First-principles data

A (10-14)-oriented surface of NiSnF6 (R-3) (top layer a half-occupied layer of F, then a half-occupied layer of F and NiSnF2, from the bulk band edges) was studied in HSE06, where its surface IP equals 10.6 eV.
Within r2SCAN, the (010) surface of Cs2RbCo(CN)6 (P21/c) (ending in N (out of CN2) over CN (out of CN2), C, Cs, N, C, RbCo, C, N, Cs, C, CN2, CN2 and C, from the bulk band edges) is found to have a surface IP of 7.6 eV.
Within r2SCAN, a (100)-oriented surface of Na4P4O8N4H4·2H2O (C2/c) (top layer a half-occupied layer of Na2H2, then O, from the bulk band edges) is found to have a surface IP of 4.8 eV.
A (01-12)-oriented surface of Ba4HfO6 (R-3c) (top layer a half-occupied layer of Ba, then O, from the bulk band edges) was studied in HSE06, where its surface IP equals 3.1 eV.
Within r2SCAN, a (100)-oriented surface of SnTaO3 (C2) (10.3 Å thin film) is found to have a surface IP of 5.8 eV.
The (1-12) surface of C10H9AgF3N3O3S (P-1) (ending in 2 F over H (out of 4 H), H, C (out of CONH), C (out of C4ON), CF, ON (out of CONS), half a plane of C4H6, CS (out of CONS), C, C3ON (out of C4ON), ONH (out of CONH), Ag, 3 H (out of 4 H) and 2 F, from the bulk band edges) was studied in r²SCAN+rVV10, where its surface IP equals 6.4 eV.
A (112)-oriented surface of ordered Cs0.75K0.25Se (Immm) was studied in r²SCAN+rVV10, where its surface IP equals 3.6 eV.
Within r²SCAN+rVV10, a (011)-oriented surface of K2PdSe2 (Immm) (top layer K, then Se, from the bulk band edges) is found to have a surface IP of 3.7 eV.